Computed values

Crystal	Space group	Functional	Result
InHf4N2S	P-6m2	r2SCAN	intraband plasma frequency 4.15 eV; root mean square (RMS) electron velocity on the Fermi surface 5.81 ×10⁵ m/s; ρ·λ 17.4 ×10⁻¹⁶ Ω m²; minimum plasma energy ħω_p 2.67 eV; largest intraband plasma frequency 4.72 eV; ρλ product along the best axis 13.7 ×10⁻¹⁶ Ω m²
Rh5Ga4Sn	P4/mmm	r2SCAN	intraband plasma frequency 4.11 eV; root mean square (RMS) electron velocity on the Fermi surface 5.34 ×10⁵ m/s; ρ·λ 17.5 ×10⁻¹⁶ Ω m²; minimum plasma energy ħω_p 4.06 eV; largest intraband plasma frequency 4.19 eV; ρλ product along the best axis 17.4 ×10⁻¹⁶ Ω m²
HfZrSbAs	P63mc	r2SCAN	intraband plasma frequency 2.52 eV; root mean square (RMS) electron velocity on the Fermi surface 4.53 ×10⁵ m/s; ρ·λ 38.3 ×10⁻¹⁶ Ω m²; minimum plasma energy ħω_p 2.22 eV; largest intraband plasma frequency 2.66 eV; ρλ product along the best axis 34.7 ×10⁻¹⁶ Ω m²
GdCoAl5	P4/mmm	r2SCAN	intraband plasma frequency 3.68 eV; root mean square (RMS) electron velocity on the Fermi surface 6.05 ×10⁵ m/s; ρ·λ 23.0 ×10⁻¹⁶ Ω m²; minimum plasma energy ħω_p 2.52 eV; largest intraband plasma frequency 4.15 eV; ρλ product along the best axis 18.3 ×10⁻¹⁶ Ω m²
Ti3RuTe6	R-3	r2SCAN	intraband plasma frequency 1.36 eV; root mean square (RMS) electron velocity on the Fermi surface 2.14 ×10⁵ m/s; ρ·λ 64.1 ×10⁻¹⁶ Ω m²; minimum plasma energy ħω_p 1.31 eV; largest intraband plasma frequency 1.44 eV; ρλ product along the best axis 63.4 ×10⁻¹⁶ Ω m²
NiPd14Zn	Amm2	r2SCAN	intraband plasma frequency 4.46 eV; root mean square (RMS) electron velocity on the Fermi surface 3.28 ×10⁵ m/s; ρ·λ 10.3 ×10⁻¹⁶ Ω m²; minimum plasma energy ħω_p 3.57 eV; largest intraband plasma frequency 5.09 eV; ρλ product along the best axis 8.06 ×10⁻¹⁶ Ω m²
La2MgPd4As3	P-4m2	r2SCAN	intraband plasma frequency 2.95 eV; root mean square (RMS) electron velocity on the Fermi surface 3.80 ×10⁵ m/s; ρ·λ 23.1 ×10⁻¹⁶ Ω m²; minimum plasma energy ħω_p 2.48 eV; largest intraband plasma frequency 3.16 eV; ρλ product along the best axis 20.0 ×10⁻¹⁶ Ω m²
Ba2SiAs3	Cmce	r2SCAN+rVV10	intraband plasma frequency 2.62 eV; root mean square (RMS) electron velocity on the Fermi surface 4.81 ×10⁵ m/s; ρ·λ 39.1 ×10⁻¹⁶ Ω m²; minimum plasma energy ħω_p 0.95 eV; largest intraband plasma frequency 4.17 eV; ρλ product along the best axis 17.6 ×10⁻¹⁶ Ω m²
V4AuC2As	P-6m2	r2SCAN	intraband plasma frequency 2.97 eV; root mean square (RMS) electron velocity on the Fermi surface 2.47 ×10⁵ m/s; ρ·λ 15.3 ×10⁻¹⁶ Ω m²; minimum plasma energy ħω_p 2.74 eV; largest intraband plasma frequency 3.08 eV; ρλ product along the best axis 14.1 ×10⁻¹⁶ Ω m²
Ti3GeC	Cmcm	r2SCAN	intraband plasma frequency 3.79 eV; root mean square (RMS) electron velocity on the Fermi surface 3.52 ×10⁵ m/s; ρ·λ 12.8 ×10⁻¹⁶ Ω m²; minimum plasma energy ħω_p 2.71 eV; largest intraband plasma frequency 5.10 eV; ρλ product along the best axis 7.27 ×10⁻¹⁶ Ω m²
Y3Pt2Zn	P4/mmm	r2SCAN	intraband plasma frequency 4.73 eV; root mean square (RMS) electron velocity on the Fermi surface 5.79 ×10⁵ m/s; ρ·λ 13.4 ×10⁻¹⁶ Ω m²; minimum plasma energy ħω_p 2.95 eV; largest intraband plasma frequency 5.40 eV; ρλ product along the best axis 10.4 ×10⁻¹⁶ Ω m²
La2PtZn5	Cmcm	r2SCAN	intraband plasma frequency 2.93 eV; root mean square (RMS) electron velocity on the Fermi surface 3.41 ×10⁵ m/s; ρ·λ 21.7 ×10⁻¹⁶ Ω m²; minimum plasma energy ħω_p 2.19 eV; largest intraband plasma frequency 3.75 eV; ρλ product along the best axis 14.3 ×10⁻¹⁶ Ω m²
BaMg2Tl2	I4/mmm	r2SCAN	intraband plasma frequency 4.46 eV; root mean square (RMS) electron velocity on the Fermi surface 7.29 ×10⁵ m/s; ρ·λ 18.7 ×10⁻¹⁶ Ω m²; minimum plasma energy ħω_p 4.30 eV; largest intraband plasma frequency 4.76 eV; ρλ product along the best axis 17.8 ×10⁻¹⁶ Ω m²
Ag3Au12Al	P4/mmm	r2SCAN	intraband plasma frequency 7.01 eV; root mean square (RMS) electron velocity on the Fermi surface 10.8 ×10⁵ m/s; ρ·λ 11.2 ×10⁻¹⁶ Ω m²; minimum plasma energy ħω_p 6.79 eV; largest intraband plasma frequency 7.12 eV; ρλ product along the best axis 10.8 ×10⁻¹⁶ Ω m²
ScHfZn4	F-43m	r2SCAN	intraband plasma frequency 4.16 eV; root mean square (RMS) electron velocity on the Fermi surface 4.60 ×10⁵ m/s; ρ·λ 14.2 ×10⁻¹⁶ Ω m²; spin polarisation of the current -1 %
KPdSn	C2/m	r2SCAN	intraband plasma frequency 2.98 eV; root mean square (RMS) electron velocity on the Fermi surface 6.60 ×10⁵ m/s; ρ·λ 37.5 ×10⁻¹⁶ Ω m²; minimum plasma energy ħω_p 0.32 eV; largest intraband plasma frequency 3.83 eV; ρλ product along the best axis 22.4 ×10⁻¹⁶ Ω m²
SrCaZn	P4/mmm	r2SCAN	intraband plasma frequency 3.93 eV; root mean square (RMS) electron velocity on the Fermi surface 5.14 ×10⁵ m/s; ρ·λ 18.2 ×10⁻¹⁶ Ω m²; minimum plasma energy ħω_p 3.81 eV; ρλ product along the best axis 17.4 ×10⁻¹⁶ Ω m²
Sc7Pd2Te2	Imm2	r2SCAN	intraband plasma frequency 2.01 eV; root mean square (RMS) electron velocity on the Fermi surface 2.04 ×10⁵ m/s; ρ·λ 27.3 ×10⁻¹⁶ Ω m²; minimum plasma energy ħω_p 0.83 eV; largest intraband plasma frequency 3.20 eV; ρλ product along the best axis 11.3 ×10⁻¹⁶ Ω m²
WNi9Si2	P4/mmm	r2SCAN	intraband plasma frequency 2.70 eV; root mean square (RMS) electron velocity on the Fermi surface 2.07 ×10⁵ m/s; ρ·λ 15.5 ×10⁻¹⁶ Ω m²; minimum plasma energy ħω_p 1.57 eV; largest intraband plasma frequency 3.12 eV; ρλ product along the best axis 11.9 ×10⁻¹⁶ Ω m²
Ca2YZn2	P4/mbm	r2SCAN	intraband plasma frequency 3.07 eV; root mean square (RMS) electron velocity on the Fermi surface 3.51 ×10⁵ m/s; ρ·λ 20.0 ×10⁻¹⁶ Ω m²; minimum plasma energy ħω_p 2.42 eV; largest intraband plasma frequency 3.34 eV; ρλ product along the best axis 17.7 ×10⁻¹⁶ Ω m²
Zn4In	Cmcm	r2SCAN	intraband plasma frequency 8.74 eV; root mean square (RMS) electron velocity on the Fermi surface 12.6 ×10⁵ m/s; ρ·λ 8.59 ×10⁻¹⁶ Ω m²; minimum plasma energy ħω_p 7.81 eV; largest intraband plasma frequency 9.58 eV; ρλ product along the best axis 7.58 ×10⁻¹⁶ Ω m²
Zr3NiIrAuAl3	P-6	r2SCAN	intraband plasma frequency 3.05 eV; root mean square (RMS) electron velocity on the Fermi surface 5.00 ×10⁵ m/s; ρ·λ 27.6 ×10⁻¹⁶ Ω m²; minimum plasma energy ħω_p 0.69 eV; largest intraband plasma frequency 5.18 eV; ρλ product along the best axis 9.62 ×10⁻¹⁶ Ω m²
Ca2ScPt4Ga3	P-4m2	r2SCAN	intraband plasma frequency 3.25 eV; root mean square (RMS) electron velocity on the Fermi surface 4.41 ×10⁵ m/s; ρ·λ 21.2 ×10⁻¹⁶ Ω m²; minimum plasma energy ħω_p 2.59 eV; largest intraband plasma frequency 3.54 eV; ρλ product along the best axis 17.3 ×10⁻¹⁶ Ω m²
Na3Ni2PtO6	C2/m	r2SCAN+U	intraband plasma frequency 1.32 eV; root mean square (RMS) electron velocity on the Fermi surface 1.09 ×10⁵ m/s; ρ·λ 32.9 ×10⁻¹⁶ Ω m²; minimum plasma energy ħω_p 0.94 eV; largest intraband plasma frequency 1.50 eV; ρλ product along the best axis 26.3 ×10⁻¹⁶ Ω m²